Calculated properties

Calculations on BaCu2F8 (P-1) with DFT (r2SCAN) yield an energy above hull of 59 meV/atom, a cohesive energy of 3.87 eV/atom and a density of 4.49 g/cm³.

With DFT (r2SCAN), we obtain for Ca1 H6 Ir1 Rb1 (F-43m) an energy above hull of 70 meV/atom, a cohesive energy of 3.20 eV/atom, a density of 4.65 g/cm³ and a formation energy with spin-orbit coupling of -0.539 eV/atom.

With r2SCAN+rVV10, we obtain for Au1 Ba1 La1 Se1 Te2 (Cmcm) an energy above hull of 19 meV/atom, a cohesive energy of 4.62 eV/atom, a density of 7.12 g/cm³ and a formation energy with spin-orbit coupling of -1.616 eV/atom.

Calculations on Al1 Ba1 Np1 O6 (P312) with DFT (r2SCAN) yield an energy above hull of 142 meV/atom, a cohesive energy of 5.97 eV/atom, a density of 5.97 g/cm³ and a formation energy with spin-orbit coupling of -3.016 eV/atom.

When ZnV2O6 (C2) is measured, the density is 4.35 g/cm³. With DFT (r2SCAN), we obtain for zinc metavanadate (ZnV2O6) (P-31m) an energy above hull of 99 meV/atom, a cohesive energy of 5.33 eV/atom and a density of 4.87 g/cm³.

Measurements on Li4SiO4 (P21/m) find a density of 2.39 g/cm³ (298 K). Calculations on tetralithium orthosilicate (Li4SiO4) (Cmcm) with DFT (r2SCAN) yield an energy above hull of 0.0 meV/atom, a cohesive energy of 5.03 eV/atom and a density of 2.48 g/cm³.

Calculations on F7 Rb1 V1 Zr1 (Cmcm) with r2SCAN+U yield an energy above hull of 23 meV/atom and a density of 3.94 g/cm³.

Calculations on As1 Cs4 H1 (C2/c) with r2SCAN+rVV10 yield an energy above hull of 27 meV/atom, a cohesive energy of 1.80 eV/atom and a density of 4.24 g/cm³.

Calculations on Co1 Cs2 O12 P4 (P21/c) with r2SCAN+U yield an energy above hull of 0.0 meV/atom and a density of 3.41 g/cm³.

Calculations on F3 Li1 Mg1 (R3c) with DFT (r2SCAN) yield an energy above hull of 13 meV/atom, a cohesive energy of 4.74 eV/atom and a density of 2.97 g/cm³.

In the lab, GeSb2Te4 (layered tetradymite-like, R-3m) shows a formation enthalpy of -79.14 kJ/mol (298 K, silver-saturated, extrapolated from 455-505 K, EMF of galvanic cells). In the lab, GeSb2Te4 (stable, layered, R-3m) shows a density of 6.467 g/cm³ (calculated from lattice parameters). With r2SCAN+rVV10, we obtain for GeSb2Te4 (R3m) an energy above hull of 17 meV/atom, a cohesive energy of 2.91 eV/atom, a density of 6.23 g/cm³ and a formation energy with spin-orbit coupling of -0.088 eV/atom.

With r2SCAN+U, we obtain for Cr(SO4)F (P-1) an energy above hull of 0.0 meV/atom and a density of 3.39 g/cm³.

Calculations on Ca1 Mn1 S3 Sr1 (Cmcm) with DFT (r2SCAN) yield an energy above hull of 68 meV/atom, a cohesive energy of 4.61 eV/atom and a density of 3.24 g/cm³.

Calculations on Cs1 Ge1 Te3 Tl1 (P-1) with r2SCAN+rVV10 yield an energy above hull of 16 meV/atom, a cohesive energy of 2.97 eV/atom, a density of 5.66 g/cm³ and a formation energy with spin-orbit coupling of -0.499 eV/atom.

With DFT (r2SCAN), we obtain for F8 I1 Rb3 (P63mc) an energy above hull of 0.0 meV/atom, a cohesive energy of 3.26 eV/atom, a density of 4.09 g/cm³ and a formation energy with spin-orbit coupling of -2.370 eV/atom.

Calculations on Ba12GaSi3S20 (Pm) with r2SCAN+rVV10 yield an energy above hull of 15 meV/atom, a cohesive energy of 4.95 eV/atom and a density of 4.18 g/cm³.